First-principles data

We ran DFT-r2SCAN on BaMg5Sb4 (P-3m1) and found that its density is 4.22 g/cm³, its energy above competing phases is 20 meV/atom and its cohesive energy is 2.80 eV/atom.